Computed values

Within r²SCAN+rVV10, Dy2TeSe2 (space group Pnma) is found to have a mass per unit volume of 7.73 g/cm^3 and a signed distance to the hull of all other phases (positive above) of 39 meV atom⁻¹. AgZn2GaTe4 (space group I-42m) was studied in DFT-r2SCAN, where its mass per unit volume equals 5.741 g/cm^3, its average distance from each atom to its closest neighbor equals 2.658 angstrom, its unit-cell edge length a equals 6.232 angstrom, its c equals 12.19 angstrom and its mean distance between the zinc site and the 4 closest atoms equals 2.659 angstrom.